1. 4H-ZnS (space group #186): Stillinger-Weber (force field) cell volume 158.0 Å³, number of atoms in the cell 8, volume per atom 19.75 Å³